DFT results

Compound, Symmetry, Case, Method, Result
Be1 Te1, P4_2/mnm, -, PBEsol, lowest optical phonon at the zone centre (negative if imaginary) 21.47 cm⁻¹; mean lattice thermal conductivity at 300 K 26.10 W/(m K); lattice thermal conductivity across the c axis at 300 K 20.46 W/(m K); lattice thermal conductivity along the c axis at 300 K 37.37 W/(m K); mean lattice thermal conductivity at 300 K with a single isotope of each element 31.24 W/(m K)
Cl6 Cs2 In1 Li1, P-3m1, -0.75% uniaxial strain along [1-100], PET-OMat-S (machine-learned potential), lowest optical phonon at the zone centre (negative if imaginary) 28.03 cm⁻¹
Bi2 Ni1 Pt1, P-3m1, -, PBEsol, lowest optical phonon at the zone centre (negative if imaginary) 92.25 cm⁻¹
Ga3AlAsSb3, Pmm2, -, r2SCAN, lowest optical phonon at the zone centre (negative if imaginary) 57.82 cm⁻¹; mean lattice thermal conductivity at 300 K 25.43 W/(m K); mean lattice thermal conductivity at 300 K with a single isotope of each element 25.86 W/(m K)